First-principles data

Formula, Symmetry, Theory, Birefringence, Refractive index, expt.
Ba3Zr2O7, I4/mmm, "r²SCAN0, of the electrons alone, at long wavelengths", 0.013, 1.965, -
Si2Se, No. 63, "B3LYP, of the electrons alone, at long wavelengths", 0.916, 2.140, -
SrLu2O4, No. 62, "r²SCAN, of the electrons alone, at long wavelengths", 0.054, 1.984, -
forsterite (Mg2SiO4), Pnma, "HSE06, of the electrons alone, at long wavelengths", 0.032, 1.637, "size of the birefringence = 0.035 (forsterite, at 589 nm, gamma minus alpha), refractive index = 1.66 (forsterite, at 589 nm)"